CaGdO2 (space group R-3m), (10-14) surface by r2SCAN -> vacuum work function 2.97 eV
MnFe2Ni3 (space group Amm2), (110) surface, 7.4 Å film by PBEsol -> vacuum work function 4.28 eV
HfPtGe (space group Pnma), (112) surface by r2SCAN -> vacuum work function 4.49 eV
DyMn2Si2 (space group I4/mmm), (116) surface by r2SCAN -> vacuum work function 3.77 eV
NbWMo3 (space group I4mm), (110) surface, 6.7 Å film by PBEsol -> vacuum work function 4.73 eV
cubic perovskite BaMoO₃(210) surface (space group Pm-3m) by PBEsol -> vacuum work function 2.42 eV
BaNiSb (space group P213), (001) surface, 10.2 Å film by r2SCAN -> vacuum work function 3.03 eV
CoPd2Se2 (space group Ibam), (110) surface, ending in 2 Pd over Se by r2SCAN -> vacuum work function 4.42 eV
LiEuSb (lithium europium antimonide) (space group Pnma), (100) face, terminated by a half-occupied layer of Eu over Li by r2SCAN+rVV10 -> vacuum work function 2.49 eV
Ba3YIr2O9 (space group P63/mmc), (0001) surface, ending in half a plane of Y over BaO3 by r2SCAN -> vacuum work function 1.82 eV
RuBiAs (ruthenium bismuth arsenide) (space group P2₁/c), (010) face, 12.9 Å film by r2SCAN -> vacuum work function 4.52 eV
intermetallic Cu₇Ag(001) surface (space group Pmmm), terminated by Ag over Cu by r2SCAN -> vacuum work function 4.26 eV